compound, space group, functional, remark, result, measured
amorphous TiO2-ZnO (molar ratio 61:39), -, r2SCAN with HSE06's shift, a learned potential made the glass, calculated Tauc gap 4.098 eV; refractive index at 633 nm 2.289, -
Au2PRbS4, I222, r2SCAN+rVV10, -, "electrons per atom (filled shells, Rb 4p) 6.0; band centre from the valence band top (filled shells, Rb 4p) -10.72 eV; electrons per atom (filled shells, Au 5d) 9.6; band centre from the valence band top (filled shells, Au 5d) -3.31 eV; electrons per atom (filled shells, P 3p) 2.8; electrons per atom (filled shells, S 3p) 4.6", -
Ac2CeCuS5, Cmc2_1, DFT-r2SCAN, -, site moments (Ce) 0.96 μB, -
MoNb2S5Se, Cm, SCAN+rVV10, -, volume 19 Å³/atom, -
CaZrN2, R-3m, "AMSET without the carriers' screening of phonons (r2SCAN's bands fitted to HSE06's, with spin-orbit coupling)", -, mobility of holes at 600 K by AMSET 23 cm²/(V s); peak power factor with holes at 600 K by AMSET 7.0 μW/(cm K²); Seebeck coefficient with 10¹⁹ holes per cm³ at 600 K by AMSET 320 μV/K; peak figure of merit with holes at 600 K for an assumed lattice 0.32; mobility of holes at 600 K by AMSET along the second-best axis 28 cm²/(V s); rate at which polar phonons scatter holes in the pure crystal at 600 K 132.2 per ps, -
Ba2YGaTe5, Cmc21, r2SCAN+rVV10, -, lattice thermal conductivity along a at 300 K by the Boltzmann equation in r2SCAN 2.59 W/(m K); lattice thermal conductivity along b at 300 K by the Boltzmann equation in r2SCAN 0.64 W/(m K); lattice thermal conductivity along c at 300 K by the Boltzmann equation in r2SCAN 0.93 W/(m K); free path beyond which half of the heat is carried at 300 K by the Boltzmann equation in r2SCAN 22.3 nm; mean lattice thermal conductivity with one isotope of each element at 300 K by the Boltzmann equation in r2SCAN 1.40 W/(m K); share of the heat-carrying phonons' scattering that is by four-phonon collisions at 300 K by the Boltzmann equation in r2SCAN 7.9 %, -
Rb5SiO4(OH), C2/m, DFT-r2SCAN, -, highest phonon frequency 3785 cm-1; mean phonon frequency 363 cm-1; Debye temperature of the mean phonon frequency 697 K; widest phonon gap 2889 cm-1; zero point energy 67.5 meV/atom; isochoric specific heat at 298 K 0.453 J/(g K), -
NiPd3Sb2, Cmc21, DFT-r2SCAN, -, calculated band gap 0.0 eV, -
Fe2P-type barium chloride, -, r2SCAN+rVV10 and r2SCAN, -, electron Frohlich coupling 4.09; electron polaron binding 101 meV; electron polaron mass 1.6 m_e; hole Frohlich coupling 8.90; mean longitudinal polar phonon 23 meV, -
cubic K2O3Sn2, -, r2SCAN+rVV10, -, lattice thermal conductivity along a at 300 K by the Boltzmann equation in r2SCAN 1.51 W/(m K); lattice thermal conductivity along b at 300 K by the Boltzmann equation in r2SCAN 1.51 W/(m K); lattice thermal conductivity along c at 300 K by the Boltzmann equation in r2SCAN 1.51 W/(m K); free path beyond which half of the heat is carried at 300 K by the Boltzmann equation in r2SCAN 25.9 nm; mean lattice thermal conductivity with one isotope of each element at 300 K by the Boltzmann equation in r2SCAN 1.51 W/(m K); share of the heat-carrying phonons' scattering that is by four-phonon collisions at 300 K by the Boltzmann equation in r2SCAN 11.0 %, -
Rb2MnSe3, Cmcm, r2SCAN+SOC, -, spin magnetisation 0.19 T, -
O4PbZr, Cmmm, DFT-r2SCAN, -, volume 13 Å³/atom, -
Ag4In4Se3S5, P1, MACE-MPA-0 (machine-learned potential), -, formation energy -0.4 eV/atom, -
Mn3Ge, P63/mmc, DFT-HSE06, -, density of states within about 0.2 eV of the Fermi level 0.508 states/eV per atom; spin polarisation near the Fermi level -50.60 %; largest spin moment on one atom 4.262 μB, "ordered moment = 2 μB (hexagonal, for Mn, neutron diffraction)"
AlNTi2 MAX phase, -, DFT-r2SCAN, -, states at the Fermi level per eV per atom of its element (Ti 3d) 0.78; states at the Fermi level per eV per atom of its element (Al 3p) 0.14; states at the Fermi level per eV per atom of its element (N 2p) 0.042, -
AlAu2Cu4, I4/mmm, DFT-r2SCAN, -, mean Bader charge (Cu) 0.05 e; mean Bader charge (Au) -1.02 e; mean Bader charge (Al) 1.82 e, -
tetragonal barium carbide, -, DFT-HSE06, -, calculated least direct gap 3.47 eV; calculated band gap with spin-orbit coupling 2.87 eV, -
CrPt2Se6, C2/m, r2SCAN+rVV10, -, volume 22 Å³/atom, -
As8Ca3MgO32Zr4, I-42m, B3LYP, -, calculated band gap 5.9 eV, -
Al2SSi, I-42d, revTPSS, -, hole mass (harmonic mean over directions) 0.603 m_e, -
AsGa3N2, P3m1, DFT-PBEsol, -, lowest optical phonon at the zone centre (negative if imaginary) 36.41 cm⁻¹, -
AgNi4Pd5, P4/mmm, DFT-r2SCAN, -, mean Bader charge (Ni) 0.29 e; mean Bader charge (Pd) -0.25 e; mean Bader charge (Ag) 0.10 e, -
zinc-blende indium bismuthide, -, r2SCAN+rVV10, -, bulk modulus 38 GPa, -
ordered Mg0.75Hg0.25S, Cmmm, PET-OMat-S (machine-learned potential), -, lowest optical phonon at the zone centre (negative if imaginary) 59.96 cm⁻¹, -